First-principles data

Cu6PtNi in No. 123 / EAM (force field) / unit cell volume 92.76 Å³ / number of atoms in the cell 8 / volume per atom 11.59 Å³
TiBiTe2 in P-6m2 / hybrid DFT (HSE06) / unit-cell volume 117.2 Å³ / number of formula units Z 1
GaRu2Tm2DyGe2 in No. 63 / DFT (r2SCAN) / volume of the unit cell (Z = 4) 630.1 Å³
Zn2Pt5Mn in No. 139 / DFT (r2SCAN) / unit cell volume (16 atoms) 233.9 Å³
VIr4Si5 in P3m1 / DFT (r2SCAN) / volume of the unit cell 154.6 Å³ / number of atoms in the cell 10
SiH4 in P21/c / r²SCAN+D4 / volume of the conventional unit cell (Z = 4) 252.2 Å³
Zr2HfPb3O9 in No. 123 / DFT (PBE) / unit cell volume 218.4 Å³ / number of formula units Z 1
In4GaAs2Bi3 in No. 160 / PET-OMat-S (machine-learned potential) / unit cell volume (hexagonal axes) 1038 Å³ / number of atoms in the cell 30
Y2LaSi6 in No. 166 / r²SCAN-L / unit-cell volume (hexagonal axes, Z = 3) 536.9 Å³
Bi3SbSeTe5 in No. 6 / PET-MAD-S 1.6+D3(BJ) (machine-learned potential) / volume of the unit cell (Z = 1) 333.9 Å³
Sn4PdCa23O32 in No. 65 / r²SCANh / unit cell volume (120 atoms) 1708 Å³
InCsS3 in No. 14 / PET-OMat-S+D3(BJ) (machine-learned potential) / conventional cell volume (Z = 4) 636.9 Å³
alpha-quartz germanium(IV) oxide in No. 152 / r²SCANh / unit cell volume (9 atoms) 122.0 Å³ / volume per atom 13.56 Å³
Ga3PdEr2 in No. 8 / DFT (r2SCAN) / cell volume V 232.0 Å³ / number of atoms in the cell 12
Ni2Li3O5 in No. 12 / DFT (r2SCAN) / unit cell volume 322.8 Å³ / number of formula units Z 4
NbCu in P4/mmm / DFT (PBEsol) / unit-cell volume 28.84 Å³ / number of formula units Z 1